DFT results

We ran r²SCAN+rVV10 on the (211) surface of dimorphite (As4S3) [Pnma, orthorhombic] and found that its surface energy γ is 0.17 J m⁻².
When the (110) surface of TaWGe2Si2 [P4/mmm] (11.6 Å film) is calculated with HSE06 hybrid DFT (remark: doubtful: it includes the strain energy of another functional's geometry), the surface energy γ is 2.22 J m⁻².
We ran r2SCAN meta-GGA on the (111) surface of L12 MnPt3 [Pm-3m] and found that its surface energy γ is 1.79 J m⁻².
When the (11-20) surface of NaIBr2 [P63/mmc, hexagonal] (thickness t = 6.9 Å) is calculated with r²SCAN+D3(BJ), the surface energy γ is 0.18 J m⁻².
We ran HSE06 hybrid DFT on the (010) surface of sodium oxide NaO [Immm, orthorhombic] (thickness t = 19.4 Å) and found that its surface energy γ is 0.51 J m⁻².
When the (10-10) surface of Al3SbTe6 [P-31c] is calculated with r²SCAN+rVV10 (remark: may be polar), the surface energy γ is 0.25 J m⁻².
When the (001) surface of zinc gallium oxide ZnGa2O4 [Imma, orthorhombic] (outermost layer half a layer of Ga2O4, subsurface Ga) is calculated with r2SCAN meta-GGA, the surface energy γ is 1.31 J m⁻².
We ran r2SCAN meta-GGA on the (0001) surface of Hf2CS MAX phase [P63/mmc, hexagonal] and found that its surface energy γ is 1.63 J m⁻².
When the (100) surface of UBC [Cmcm, orthorhombic] (thickness t = 9.0 Å) is calculated with r²SCAN+SOC (remark: doubtful: it includes the strain energy of another functional's geometry), the surface energy γ is 2.84 J m⁻².
We ran r2SCAN meta-GGA on the (10-10) surface of zirconium indium carbide Zr4InC3 [P63/mmc, hexagonal] and found that its surface energy γ is 1.91 J m⁻².
When the (310) surface of zirconium nitride Zr2N [P42/mnm, tetragonal] is calculated with r2SCAN meta-GGA, the surface energy γ is 2.19 J m⁻².
When the (011) surface of niobium vanadium arsenide NbVAs2 [P21/m, monoclinic] is calculated with r2SCAN meta-GGA, the surface energy γ is 1.40 J m⁻².
We ran r2SCAN meta-GGA on the (031) surface of Pd5Pb3 intermetallic [Pmmn, orthorhombic] (remark: perhaps lowered by a distortion) and found that its surface energy γ is 0.89 J m⁻².
We ran r²SCAN+rVV10+SOC on the (100) surface of Pb2SeTe [Pmmn, orthorhombic] (thickness t = 4.4 Å) (remark: doubtful: it includes the strain energy of another functional's geometry) and found that its surface energy γ is 0.31 J m⁻².
We ran r2SCAN meta-GGA on the (011) surface of Sr3Ag6Cd5 intermetallic [Immm, orthorhombic] and found that its surface energy γ is 0.69 J m⁻².
When the (010) surface of scandium indium gallium nitride Sc2In2GaN5 [Immm, orthorhombic] (thickness t = 4.6 Å) is calculated with HSE06 hybrid DFT, the surface energy γ is 0.93 J m⁻².
When the (11-20) surface of titanium palladium nitride Ti2PdN [P63/mmc, hexagonal] (thickness t = 5.9 Å) is calculated with r2SCAN meta-GGA, the surface energy γ is 2.20 J m⁻².
When the (100) surface of sodium magnesium tin selenide Na2MgSnSe4 [I-4, tetragonal] (thickness t = 17.2 Å) is calculated with HSE06 hybrid DFT (remark: doubtful: it includes the strain energy of another functional's geometry), the surface energy γ is 0.32 J m⁻².
We ran HSE06 hybrid DFT on the (001) surface of TiNb5Mo6 intermetallic [Immm, orthorhombic] (thickness t = 20.3 Å) (remark: doubtful: it includes the strain energy of another functional's geometry) and found that its surface energy γ is 2.78 J m⁻².
When the (110) surface of MgP4 [P21/c] is calculated with r2SCAN meta-GGA, the surface energy γ is 0.84 J m⁻².
We ran r2SCAN meta-GGA on the (11-20) surface of Ni18Ge7Si2 [R3m, rhombohedral] (treated as non-magnetic) and found that its surface energy γ is 1.88 J m⁻².
We ran r²SCAN+rVV10 on the (103) surface of Cs2Au intermetallic [I4/mmm, tetragonal] (remark: perhaps lowered by a distortion) and found that its surface energy γ is 0.17 J m⁻².
When the (001) surface of behoite (Be(OH)2) is calculated with r2SCAN meta-GGA, the surface energy γ is 0.75 J m⁻².
When the (001) surface of LaPdPtGa2 intermetallic [P4/nmm, tetragonal] is calculated with r2SCAN meta-GGA, the surface energy γ is 1.24 J m⁻².
We ran r²SCAN+rVV10 on the (11-20) surface of N3S3F3 [R-3, rhombohedral] and found that its surface energy γ is 0.14 J m⁻².
We ran r2SCAN meta-GGA on the (111) surface of Ru2MnAl intermetallic [Fm-3m, cubic] and found that its surface energy γ is 3.05 J m⁻².
When the (001) surface of platinum gallium sulfide PtGaS [P21, monoclinic] (thickness t = 8.4 Å) is calculated with r²SCAN+SOC (remark: doubtful: it includes the strain energy of another functional's geometry), the surface energy γ is 0.70 J m⁻².
We ran r²SCAN+rVV10 on the (110) surface of C19N [P-1, triclinic] (remark: may be polar) and found that its surface energy γ is 3.60 J m⁻².
We ran r²SCAN+rVV10 on the (101) surface of Ag2GeTe3 [Cc, monoclinic] (remark: may be polar) and found that its surface energy γ is 0.43 J m⁻².
We ran DFT-LDA on the (11-20) surface of titanium aluminum nitride TiAlN2 [R-3m, rhombohedral] (thickness t = 8.7 Å) (remark: doubtful: it includes the strain energy of another functional's geometry) and found that its surface energy γ is 3.35 J m⁻².
We ran r2SCAN meta-GGA on the (10-10) surface of Ti4GeC3 [P63/mmc, hexagonal] and found that its surface energy γ is 2.04 J m⁻².
We ran DFT (PBEsol) on the (110) surface of cesium potassium rhodium chloride Cs2KRhCl6 [Fm-3m, cubic] (thickness t = 11.2 Å) and found that its surface energy γ is 0.21 J m⁻².